{"formula": "BiCuSBr2", "sg": "Cmcm", "xc": "r²SCAN+rVV10", "magnetic moment [μB/formula unit]": 0.00}
{"formula": "tetragonal Ca2MnO6Ti", "sg": "P4/mmm", "xc": "PBE", "remark": "not the ground state", "magnetic moment [μB/formula unit]": 3.01}
{"formula": "triclinic As2PSr", "sg": "P-1", "xc": "r²SCAN", "magnetic moment [μB/formula unit]": 0.00}
{"formula": "trigonal BC26SmTa26", "sg": "P-3m1", "xc": "r²SCAN", "remark": "4f moments left out", "magnetic moment [μB/formula unit]": 0.00}
{"formula": "monoclinic GaNbO8V2", "sg": "Cm", "xc": "HSE06", "remark": "the magnetic order is undecided", "magnetic moment [μB/formula unit]": 2.00}
{"formula": "orthorhombic MoN4Ti3", "sg": "Cmmm", "xc": "r²SCAN", "magnetic moment [μB/formula unit]": 0.00}
{"formula": "tetragonal BaEu4Na", "sg": "P4/mmm", "xc": "PBEsol", "remark": "another spin order may be lower", "magnetic moment [μB/formula unit]": 30.97}
{"formula": "monoclinic AlCa2O6Sb", "sg": "P21/c", "xc": "r²SCAN", "magnetic moment [μB/formula unit]": 0.00}